{"formula": "MgZr₆Bi₂", "sg": "P31m", "case": "neutral magnesium interstitial (Mgᵢ), 27-atom cell", "xc": "HSEsol", "density of states within about 0.4 eV of the Fermi energy [states/eV per atom]": 0.543}
{"formula": "LaFeRu", "sg": "Imma", "xc": "r²SCAN", "stiffness coefficient c44 [GPa]": 24.4, "stiffness coefficient c55 [GPa]": 36.2, "stiffness coefficient c66 [GPa]": 18.7}